First-principles data

| Crystal | Space group | Method | Formation energy [eV atom⁻¹] |
|---|---|---|---|
| AgBi3 | No. 166 | r2SCAN+rVV10 | 0.13 |